First-principles data

We ran LDA on cubic CoNiBe₂ in Fm3̄m (compare: elements) and found that its V_LDA is 8.20 Å³/atom and its formation energy in the local density approximation is -0.468 eV per atom.

When triclinic BaGa₃AlThN₆ in P1 (compare: mixture) is calculated with LDA, the V_LDA is 13.52 Å³/atom and the formation energy in the local density approximation is -1.062 eV per atom.